hybrid DFT (HSE06) run on Cd2Zn4SSe5 (Cm) finished: volume of the conventional unit cell (24 atoms) = 585.6 Å³